Computed values

At the HSE06 hybrid DFT level, Mg₂MnWO₆ (P2₁/c) (ferromagnetic order) shows a net magnetic moment μ of 0.50 μB/atom.
According to r2SCAN meta-GGA, Ca₂Cu(PO₄)₂ (P-1) has a net magnetic moment μ of 0.08 μB/atom.
At the r2SCAN meta-GGA level, Y2AgCuO4 (Amm2) shows a net magnetic moment μ of 0.00 μB/atom.
At the r2SCANh level, La₂Bi₄O₉ (C2) shows a net magnetic moment μ of 0.00 μB/atom.
According to r2SCAN meta-GGA, Ta2Zn4N (P2/m) has a net magnetic moment μ of 0.00 μB/atom.
According to r2SCAN meta-GGA, Sc₂Co₃Ir₃B₄ (P6/mmm) (1:1 superlattice) has a net magnetic moment μ of 0.15 μB/atom.
According to r2SCAN meta-GGA, Ti₂MoGa₃ (Cmmm) has a net magnetic moment μ of 0.00 μB/atom.
According to r2SCAN meta-GGA, Tl₂RuCl₂F₄ (P-1) has a net magnetic moment μ of 0.00 μB/atom.
At the HSE06 hybrid DFT level, a (100)-cut slab of MnCo₄Ni₄ (around 11 Å in thickness, indices relative to the ordered structure's axes, outermost Ni exchanged for Pd) shows a net magnetic moment μ of 1.59 μB/atom.
At the PBEsol+SOC level, Mn₂Cu₉Sb (P4/mmm) (external pressure of 4.5 GPa) shows a net magnetic moment μ of 0.68 μB/atom.
At the r2SCAN+rVV10 level, Hg₂GeBi₄ (R-3m) shows a net magnetic moment μ of 0.00 μB/atom.
At the r2SCAN meta-GGA level, CaZn₂CoTe₄ (Pmn2₁) shows a net magnetic moment μ of 0.00 μB/atom.
According to PBEsol+D3(BJ)-ATM, CsVF3 (Pm-3m) has a net magnetic moment μ of 0.00 μB/atom.
At the r2SCAN+rVV10 level, Nb₂Ir (P4₂/mnm) shows a net magnetic moment μ of 0.00 μB/atom.
According to r2SCAN meta-GGA, Sc2ZrP2 (P4/mbm) has a net magnetic moment μ of 0.00 μB/atom.
At the r2SCAN meta-GGA level, La12OCl34 (P-1) shows a net magnetic moment μ of 0.00 μB/atom.
At the r2SCAN+rVV10 level, HfFePd₆ (P4/mmm) ((001) in-plane biaxial strain of -2.4%, no out-of-plane cell relaxation) shows a net magnetic moment μ of 0.56 μB/atom.
According to r2SCAN meta-GGA, La2ZnRhO6 (P21/c) has a net magnetic moment μ of 0.10 μB/atom.
According to MVS, NaPuCO5 (P63/mmc) has a net magnetic moment μ of 0.37 μB/atom.
According to HSE06 hybrid DFT, ScAuCo₄ (F-43m) has a net magnetic moment μ of 1.03 μB/atom.
At the r2SCAN+rVV10 level, Rb₂KUSe₄ (P2/m) shows a net magnetic moment μ of 0.00 μB/atom.
At the SOGGA11 level, MnNi₂Zn (R-3m) (at the lattice parameters of MnIr₂Zn) shows a net magnetic moment μ of 0.00 μB/atom.
According to r2SCANh, CrTiMoO₆ (P4₂nm) has a net magnetic moment μ of 0.44 μB/atom.
At the r2SCAN meta-GGA level, MgNi₄Au (F-43m) shows a net magnetic moment μ of 0.29 μB/atom.